Simulation summary

## Ge7S2Se2Te3 (Cm, No. 8), neutral point defect V_Se (site 1 of 2), 56-atom cell, from the pure elements
HSE results
remark: doubtful: it includes the strain energy of another functional's geometry
energy of formation: 2.17 eV

## BaCdO2 (Pnma, No. 62), neutral point defect V_O, O-rich
r²SCAN results
energy of formation: 3.57 eV